First-principles data

MACE-MPA-0 (machine-learned potential) predicts that TiTa3C3Si [R3m] has a cell volume V (hexagonal axes) of 296.0 Å³ and a number of formula units Z of 3.
PBEsol predicts that LiBa2AgP2 [P-6m2] has a cell volume V of 149.5 Å³ and a number of atoms in the cell of 6.
PBE predicts that CsKSn2O3 [R-3m] has a cell volume V (hexagonal axes, Z = 3) of 541.8 Å³ and a volume per atom of 25.80 Å³.
r²SCAN+U predicts that Co3Sb4O6F6 [R3] has a cell volume V (hexagonal axes, 57 atoms) of 819.7 Å³ and a volume per atom of 14.38 Å³.
r2SCAN predicts that alpha-NiS [P63/mmc] has a cell volume V of 52.60 Å³, a number of formula units Z of 2 and a volume per atom of 13.15 Å³.
PBEsol predicts that PbZrO3 [Imma] has a cell volume V of 279.3 Å³ and a number of atoms in the cell of 20.
r2SCAN gives LaPt2Ge2 [P21/m] a cell volume V (Z = 2) of 195.0 Å³.
r2SCAN gives Al [Pm-3n] a cell volume V (8 atoms) of 130.1 Å³ and a volume per atom of 16.26 Å³.
r²SCAN+rVV10 gives Pt3B8S14 [P-3] a cell volume V of 413.8 Å³ and a number of formula units Z of 1.
PBEsol predicts that Bi2HgSe2Cl4 [Pnnm] has a cell volume V (18 atoms) of 484.6 Å³ and a volume per atom of 26.92 Å³.
PET-MAD-S 1.6 (machine-learned potential) predicts that SiGe [R-3m] has a cell volume V (hexagonal axes) of 256.8 Å³ and a number of formula units Z of 6.
HSEsol gives V5Cr [Cmmm] (remark: doubtful: it relaxed to a cell whose proportions differ from the given one's by over 8%) a cell volume V of 148.6 Å³ and a number of atoms in the cell of 12.
r2SCAN predicts that GePbC [I-4m2] has a cell volume V (12 atoms) of 239.2 Å³ and a volume per atom of 19.93 Å³.
r2SCAN gives MgHf3N4 [Pm-3m] a cell volume V (8 atoms) of 90.24 Å³ and a volume per atom of 11.28 Å³.
PET-OMAD-S+D3(BJ) (machine-learned potential) gives In2Al4Te5Se [Cm] a cell volume V of 689.6 Å³ and a number of formula units Z of 2.
r²SCAN+rVV10 predicts that Na2BrCl5 [R-3m] has a cell volume V (hexagonal axes) of 587.8 Å³, a number of formula units Z of 3 and a volume per atom of 24.49 Å³.